DFT results

hexagonal Ni3Co (space group P63/mmc, hexagonal)
functional: MS-B86bl
remark: doubtful: the cells may be in different spin or electronic states, so their differences needn't come from the stated change
magnetic moment: 3.97 μB per formula unit

rhombohedral Li3CuF6 (space group R-3, rhombohedral)
functional: r2SCAN
net moment: 0.00 μB/formula unit